Simulation summary

| crystal | symmetry | theory | result |
|---|---|---|---|
| La10Sn3Te3 | P-62m | r2SCAN meta-GGA | Curie temperature 162 K; mean-field ordering temperature 363 K; Curie–Weiss θ 363 K; spin wave (SW) bandwidth W_SW 383 meV |
| potassium chromium selenide (KCr5Se8) | #12 | r2SCAN meta-GGA | Curie temperature 153 K; mean-field ordering temperature 267 K; Curie–Weiss θ 245 K; spin wave (SW) bandwidth W_SW 75 meV |
| sodium iron technetium oxide (NaFeTc2O8) | #12 | r2SCAN meta-GGA | Curie temperature 337 K; mean-field ordering temperature 550 K; Curie–Weiss θ 550 K; spin wave (SW) bandwidth W_SW 140 meV |
| cerium manganese uranium oxide (CeMn2UO8) | #82 | r²SCAN+U | Curie temperature 54 K; mean-field ordering temperature 64 K; Curie–Weiss θ 64 K; spin wave (SW) bandwidth W_SW 13 meV; spin-wave stiffness 50 meV Å²; exchange stiffness coefficient 1.1 pJ/m |
| nickel palladium gold selenide (Ni3Pd2AuSe8) | #160 | r2SCAN meta-GGA | Curie temperature 121 K; mean-field ordering temperature 146 K; Curie–Weiss θ 146 K; spin wave (SW) bandwidth W_SW 253 meV |